Calculated properties

CdSiP2 (I-42d); r2SCAN meta-GGA; conventional cell volume (Z = 4) 339.0 Å³
PbSnSeTe (P6_3mc, hexagonal); rev-vdW-DF2; conventional cell volume 303.7 Å³; number of formula units Z 2
Mo2Ru5 (R-3m, rhombohedral); DFT (PBEsol); unit cell volume (hexagonal axes) 293.0 Å³; number of formula units Z 3
HfVFeNi (P4mm, tetragonal); DFT (PBEsol); unit-cell volume (Z = 1) 53.09 Å³
1T-TaS2; PBE+D3(BJ); volume of the conventional unit cell (3 atoms) 55.46 Å³
K2BaSrSb2 (P-4m2); HSE06 hybrid DFT; conventional cell volume (6 atoms) 268.4 Å³; volume per atom 44.74 Å³
LiTaOF4 (C2, monoclinic); r2SCAN+rVV10; unit cell volume 357.3 Å³; number of atoms in the cell 28
OsSn (P2_13, cubic); PET-MAD-S 1.6 (machine-learned potential); unit cell volume 137.7 Å³; number of atoms in the cell 8; volume per atom 17.21 Å³
Sm2SiI2 (R-3m, rhombohedral); rev-vdW-DF2; volume of the conventional unit cell (hexagonal axes, Z = 3) 500.1 Å³
LiNbRhGa (F-43m, cubic); DFT-LDA; conventional cell volume (Z = 4) 218.6 Å³
Sc2N (I4_1/amd, tetragonal); r2SCAN meta-GGA; unit cell volume 191.6 Å³; number of atoms in the cell 12
Gd3RbTl2S6 (C2/m, monoclinic); DFT (PBEsol); unit cell volume 624.1 Å³; number of atoms in the cell 24
Ag7Cu3 (Amm2); DFT (PBEsol); conventional cell volume 302.4 Å³; number of formula units Z 2
Ti2Au8Al (Immm); r2SCAN meta-GGA; unit cell volume 378.6 Å³; number of formula units Z 2; volume per atom 17.21 Å³
CuCNSe (R3m, rhombohedral); DFT (PBEsol); conventional cell volume (hexagonal axes) 229.8 Å³; number of atoms in the cell 12
Pt3Au (Pm-3m, cubic); DFT (PBE); unit cell volume 64.51 Å³; number of formula units Z 1; volume per atom 16.13 Å³
Ba3P (P6_3/mcm, hexagonal); DFT (PBEsol); volume of the conventional unit cell 431.7 Å³; number of atoms in the cell 8; volume per atom 53.96 Å³
CuAgGe2N2O2 (Pm, monoclinic); DFT (PBEsol); conventional cell volume 111.2 Å³; number of formula units Z 1
ZrIr2Si (Cmcm); r2SCAN meta-GGA; cell volume 248.2 Å³; number of atoms in the cell 16
Th3Co3Sb4 (I-43d, cubic); r2SCAN meta-GGA; unit cell volume (Z = 4) 894.8 Å³
Ba2SO5 (C2/m, monoclinic); SevenNet-l3i5 (machine-learned potential); unit cell volume 592.8 Å³; number of atoms in the cell 32; volume per atom 18.52 Å³
SnO (Fm-3m, cubic); rev-vdW-DF2; volume of the conventional unit cell 131.8 Å³; number of atoms in the cell 8; volume per atom 16.48 Å³
Ge2Bi2Te5 (Cm, monoclinic); optB88-vdW; unit cell volume 626.2 Å³; number of atoms in the cell 18
Nb10C7 (C2/m); r2SCAN+rVV10; unit cell volume (34 atoms) 439.6 Å³; volume per atom 12.93 Å³